Task: estimate the r2SCAN+rVV10 result for monoclinic ZrTe₂Br₂ (space group C2/m).
Answer: monolayer EA 4.27 eV, vertical distance between the top and bottom atoms of a layer 4.72 angstrom, stacking period per layer in the parent crystal 6.80 angstrom and minimum interatomic separation between neighbouring layers 3.50 angstrom

Task: estimate the r2SCAN+U+rVV10 result for CaVBr4 (space group C2/m).
Answer: monolayer EA 3.00 eV, vertical distance between the top and bottom atoms of a layer 3.15 angstrom, strain ε of the layer when freed from the bulk 0.0 %, stacking period per layer in the parent crystal 6.26 angstrom and minimum interatomic separation between neighbouring layers 3.82 angstrom

Task: estimate the r2SCAN+rVV10 result for orthorhombic CaTeO₃ (space group Pca2₁).
Answer: monolayer EA 1.57 eV, vertical distance between the top and bottom atoms of a layer 4.33 angstrom, strain ε of the layer when freed from the bulk 0.6 %, stacking period per layer in the parent crystal 6.45 angstrom and minimum interatomic separation between neighbouring layers 2.79 angstrom

Q: What does r2SCAN+rVV10 give for monoclinic Mg(ClO₃)₂·2H₂O (space group P2₁/c)?
A: The monolayer EA is 0.99 eV, the vertical distance between the top and bottom atoms of a layer is 4.61 angstrom, the stacking period per layer in the parent crystal is 6.17 angstrom and the minimum interatomic separation between neighbouring layers is 1.82 angstrom.